Calculated properties

| crystal | space group | method | result |
|---|---|---|---|
| YMg4Ag2 | Cmmm | r2SCAN | interband contribution to ε2 at 3 eV 7.4; interband contribution to ε2 at 5 eV 2.2 |
| monoclinic Ca4RhCu | C2/c, monoclinic | r2SCAN | interband contribution to ε2 at 3 eV 5.7; interband contribution to ε2 at 5 eV 3.2 |
| orthorhombic WCuAl2 | Cmmm, orthorhombic | r2SCAN | interband contribution to ε2 at 3 eV 14; interband contribution to ε2 at 5 eV 10 |
| tetragonal Mg3Ag4 | I4/mmm, tetragonal | r2SCAN | interband contribution to ε2 at 0.5 eV 52; interband contribution to ε2 at 0.75 eV 29; interband contribution to ε2 at 1 eV 22; interband contribution to ε2 at 1.25 eV 13; interband contribution to ε2 at 1.5 eV 7.9; interband contribution to ε2 at 2 eV 4.2 |
| tetragonal Rb3Ag2F6 | I4/mmm, tetragonal | r2SCAN | interband contribution to ε2 at 3 eV 0.02; interband contribution to ε2 at 5 eV 0.31 |
| tetragonal Nb4WIr5 | P4/mmm, tetragonal | r2SCAN | interband contribution to ε2 at 0.5 eV 43; interband contribution to ε2 at 0.75 eV 24; interband contribution to ε2 at 1 eV 16; interband contribution to ε2 at 1.25 eV 10; interband contribution to ε2 at 1.5 eV 12; interband contribution to ε2 at 2 eV 26 |
| hexagonal YPdAs | P-62m, hexagonal | r2SCAN | interband contribution to ε2 at 3 eV 14; interband contribution to ε2 at 5 eV 7.8 |
| Y3Mg3Ir2Pt | P-62m | r2SCAN | interband contribution to ε2 at 3 eV 13; interband contribution to ε2 at 5 eV 5.2 |
| hexagonal Ca3ZnGa3Ge2 | P-62m, hexagonal | r2SCAN | interband contribution to ε2 at 3 eV 15; interband contribution to ε2 at 5 eV 5.0 |
| Y3Te2S | I4/mmm | r2SCAN+rVV10 | interband contribution to ε2 at 3 eV 3.1; interband contribution to ε2 at 5 eV 9.3 |
| ScPdAgGa | F-43m | r2SCAN | interband contribution to ε2 at 0.5 eV 71; interband contribution to ε2 at 0.75 eV 30; interband contribution to ε2 at 1 eV 15; interband contribution to ε2 at 1.25 eV 33; interband contribution to ε2 at 1.5 eV 25; interband contribution to ε2 at 2 eV 8.0 |
| tetragonal Sr2Ir4Sn3Bi | P-4m2, tetragonal | r2SCAN | interband contribution to ε2 at 0.5 eV 58; interband contribution to ε2 at 0.75 eV 43; interband contribution to ε2 at 1 eV 38; interband contribution to ε2 at 1.25 eV 36; interband contribution to ε2 at 1.5 eV 29; interband contribution to ε2 at 2 eV 13 |
| monoclinic Sb5Se5S2 | C2/m, monoclinic | r2SCAN+rVV10 | interband contribution to ε2 at 3 eV 18; interband contribution to ε2 at 5 eV 7.0 |
| hexagonal Ni2PTe2 | P63/mmc, hexagonal | r2SCAN+rVV10 | interband contribution to ε2 at 0.5 eV 22; interband contribution to ε2 at 0.75 eV 21; interband contribution to ε2 at 1 eV 23; interband contribution to ε2 at 1.25 eV 24; interband contribution to ε2 at 1.5 eV 23; interband contribution to ε2 at 2 eV 22 |
| orthorhombic ordered ZnGa0.8Al0.2 | Pmmn, orthorhombic | r2SCAN | interband contribution to ε2 at 3 eV 9.5; interband contribution to ε2 at 5 eV 2.1 |
| tetragonal YInGe2 | P4/mmm, tetragonal | r2SCAN | interband contribution to ε2 at 0.5 eV 71; interband contribution to ε2 at 0.75 eV 53; interband contribution to ε2 at 1 eV 39; interband contribution to ε2 at 1.25 eV 38; interband contribution to ε2 at 1.5 eV 27; interband contribution to ε2 at 2 eV 16 |
| tetragonal ordered Cr2Ga0.5Al0.5 | P4/mmm, tetragonal | r2SCAN | interband contribution to ε2 at 0.5 eV 18; interband contribution to ε2 at 0.75 eV 19; interband contribution to ε2 at 1 eV 21; interband contribution to ε2 at 1.25 eV 27; interband contribution to ε2 at 1.5 eV 27; interband contribution to ε2 at 2 eV 21 |
| La2CuGa3 | Fmmm | r2SCAN | interband contribution to ε2 at 0.5 eV 73; interband contribution to ε2 at 0.75 eV 34; interband contribution to ε2 at 1 eV 24; interband contribution to ε2 at 1.25 eV 21; interband contribution to ε2 at 1.5 eV 13; interband contribution to ε2 at 2 eV 14 |
| Ti3AuC | P21/m | r2SCAN | interband contribution to ε2 at 3 eV 12; interband contribution to ε2 at 5 eV 10 |
| tetragonal ordered CaAg2In0.5Ga1.5 | P-4m2, tetragonal | r2SCAN | interband contribution to ε2 at 3 eV 5.3; interband contribution to ε2 at 5 eV 4.6 |
| tetragonal CaNiIrGa2 | I-4m2, tetragonal | r2SCAN | interband contribution to ε2 at 0.5 eV 60; interband contribution to ε2 at 0.75 eV 27; interband contribution to ε2 at 1 eV 23; interband contribution to ε2 at 1.25 eV 27; interband contribution to ε2 at 1.5 eV 21; interband contribution to ε2 at 2 eV 20 |
| orthorhombic LaSn4 | Imma, orthorhombic | r2SCAN | interband contribution to ε2 at 3 eV 13; interband contribution to ε2 at 5 eV 5.8 |
| trigonal U2AsON | P3m1, trigonal | r2SCAN | interband contribution to ε2 at 0.5 eV 31; interband contribution to ε2 at 0.75 eV 26; interband contribution to ε2 at 1 eV 13; interband contribution to ε2 at 1.25 eV 8.1; interband contribution to ε2 at 1.5 eV 6.6; interband contribution to ε2 at 2 eV 8.2 |
| BaPdZn3 | Cmcm | r2SCAN | interband contribution to ε2 at 0.5 eV 65; interband contribution to ε2 at 0.75 eV 54; interband contribution to ε2 at 1 eV 38; interband contribution to ε2 at 1.25 eV 30; interband contribution to ε2 at 1.5 eV 25; interband contribution to ε2 at 2 eV 17 |
| trigonal LaHfNi2Si2 | P-3m1, trigonal | r2SCAN | interband contribution to ε2 at 3 eV 13; interband contribution to ε2 at 5 eV 9.3 |
| MnRhZnGa | F-43m | r2SCAN | interband contribution to ε2 at 3 eV 8.6; interband contribution to ε2 at 5 eV 9.3 |
| Y6Te5S | C2/m | r2SCAN+rVV10 | interband contribution to ε2 at 3 eV 3.7; interband contribution to ε2 at 5 eV 8.9 |
| orthorhombic SrNi5Sb3 | Cmcm, orthorhombic | r2SCAN | interband contribution to ε2 at 0.5 eV 66; interband contribution to ε2 at 0.75 eV 48; interband contribution to ε2 at 1 eV 36; interband contribution to ε2 at 1.25 eV 26; interband contribution to ε2 at 1.5 eV 20; interband contribution to ε2 at 2 eV 14 |
| orthorhombic Y2AlSi2 | Immm, orthorhombic | r2SCAN | interband contribution to ε2 at 3 eV 15; interband contribution to ε2 at 5 eV 9.3 |
| monoclinic Ba3Cu2As4 | C2/m, monoclinic | r2SCAN+rVV10 | interband contribution to ε2 at 0.5 eV 19; interband contribution to ε2 at 0.75 eV 17; interband contribution to ε2 at 1 eV 17; interband contribution to ε2 at 1.25 eV 12; interband contribution to ε2 at 1.5 eV 11; interband contribution to ε2 at 2 eV 13 |
| orthorhombic Mg2AgGa3 | Fmmm, orthorhombic | r2SCAN | interband contribution to ε2 at 3 eV 12; interband contribution to ε2 at 5 eV 2.9 |
| LaCu4Zn | F-43m | r2SCAN | interband contribution to ε2 at 3 eV 14; interband contribution to ε2 at 5 eV 8.2 |